crystal & symmetry & theory & unit cell volume [Å³] & number of atoms in the cell \\
\hline
Hf$_2$Pt$_2$AlSb & I$\bar{4}$2d, No. 122 & PBEsol & 484.6 & 24 \\